{"formula": "rhombohedral Rb4EuBr6", "sg": "R-3c", "xc": "r2SCAN+rVV10", "band centre from the valence band top (filled shells, Br 4p) [eV]": -4.48}